Computed values

With HSE06 with spin–orbit coupling, we obtain for holes in the valence band of Ti2O(PO4)2 [P-1] (remark: The holes are so heavy that they may hop rather than move in bands, which the calculation assumes) a Seebeck coefficient at 300 K (doping 1e+18 per cm³) of 716 μV/K, a Seebeck coefficient at 300 K (doping 1e+19 per cm³) of 518 μV/K, a Seebeck coefficient at 300 K (doping 1e+20 per cm³) of 319 μV/K and a Seebeck coefficient at 300 K (doping 1e+21 per cm³) of 113 μV/K.
With r²SCAN with spin–orbit coupling, we obtain for conduction electrons in AgIn(SeO4)2 [C2/m] a Seebeck coefficient at 600 K (doping 1e+18 per cm³) of -471 μV/K, a Seebeck coefficient at 600 K (doping 1e+19 per cm³) of -276 μV/K and a Seebeck coefficient at 600 K (doping 1e+20 per cm³) of -108 μV/K.